Simulation summary

When Ba2AlNbO6 (Fm-3m) is calculated with DFT-r2SCAN, the average on-site harmonic force constant for barium is 154 N/m, the average on-site harmonic force constant for aluminum is 204 N/m, the average on-site harmonic force constant for niobium is 455 N/m and the average on-site harmonic force constant for oxygen is 182 N/m. When Fe4CoPd15 (P4/mmm) is calculated with DFT-r2SCAN, the EFG tensor eigenvalue Vzz for Co is -4.61 ×10²¹ V/m², the ηQ(Co) is 0.00, the abs(CQ) for Co is 46.8 MHz and the highest zero-field quadrupole resonance frequency of the Co nuclei is 10.0 MHz. When triclinic CoMn2V3(PO4)6 (P1) is calculated with r2SCAN+U, the ΔE_hull is 24 meV per atom and the mass density is 3.39 g/cm3. We ran DFT-r2SCAN on a random alloy of RuxCr1−xSi (x = 0.5) (P2_13) and found that its mean absolute spin magnetic moment within Cr atomic spheres is 1.74 μB.